DFT results

We ran r²SCAN+U on CrSbO4 (space group I41md) and found that its formation enthalpy is -2.00 eV per atom.
As measured, Pr(IO3)3 (phase not stated) has a formation enthalpy of -333.8 kcal/mol (298 K). We ran r2SCAN on Pr2(I2O6)(IO3)4 (space group P21/c) and found that its formation enthalpy is -1.04 eV per atom.
When PbSnVCl6 (space group P-31c) is calculated with r²SCAN+U+rVV10, the magnitude of the V quadrupole coupling constant is 0.023 MHz, the highest nuclear quadrupole resonance frequency of vanadium is 0.005 MHz, the chlorine electric field gradient (V_zz) is -8.41 ×10²¹ V/m², the η_Q(Cl) is 0.74, the magnitude of the Cl quadrupole coupling constant is 16.6 MHz and the highest nuclear quadrupole resonance frequency of chlorine is 9.02 MHz.
When SrCaGe2 (space group Pmc21) is calculated with r2SCAN, the elastic constant C44 is 28.1 GPa, the elastic constant C55 is 43.5 GPa and the elastic constant C66 is 34.9 GPa.
When Ti2Mo3 (space group R-3m) is calculated with RPA@r²SCAN, the formation enthalpy is -0.11 eV per atom.
We ran r2SCAN on Ti4Ta3Ni (space group Im-3m) and found that its bulk modulus K is 150 GPa.
We ran r2SCAN on Zn3Al24O40 (space group Cm) and found that its ⟨V_Bader⟩(Zn) is 9.7 Å³, its ⟨V_Bader⟩(Al) is 3.3 Å³ and its ⟨V_Bader⟩(O) is 13.0 Å³.
We ran r2SCAN on Ca8Pd2Sn (space group C2/m) and found that its palladium electric field gradient (V_zz) is -2.78 ×10²¹ V/m², its η_Q(Pd) is 0.50, its magnitude of the Pd quadrupole coupling constant is 44.3 MHz, its highest nuclear quadrupole resonance frequency of palladium is 12.7 MHz, its tin electric field gradient (V_zz) is 8.36 ×10²¹ V/m² and its η_Q(Sn) is 0.43.